crystal; symmetry; system; method; remark; result
Cd₄Hg₂S₃TeSe₂; Cm, #8; -3.6% (001) biaxial strain; HISS; -; theoretical electronic band gap 0.9 eV
ZrSe₂ (0001)/InGaN₂ (010) [wurtzite (10-10)]; -; -; r2SCAN+rVV10 with HSE06 band edges; -; "hole barrier from ZrSe₂ into InGaN₂ 0.318 eV; electron barrier from InGaN₂ into ZrSe₂ -0.431 eV"
a-In₀.₅₃Ga₀.₂₈Sn₀.₁₂Hf₀.₀₇O₁.₅₉₅; -; -; r2SCAN+rVV10; a learned potential made the glass; "phonon heat capacity C_v(500 K) in the harmonic approximation 0.439 J/(g K); phonon heat capacity C_v(600 K) in the harmonic approximation 0.453 J/(g K)"
KCaBiI₆; P312, #149; -; PBEsol; -; lowest zone-centre optic mode frequency (negative when imaginary) 13.19 cm-1